{"formula": "RbAu", "sg": "Fm-3m", "xc": "LDA", "unit cell volume (8 atoms) [Å³]": 294.6}
{"formula": "Pt₄Fe", "sg": "#87", "xc": "HSE06", "volume of the unit cell (10 atoms) [Å³]": 148.8, "volume per atom [Å³]": 14.88}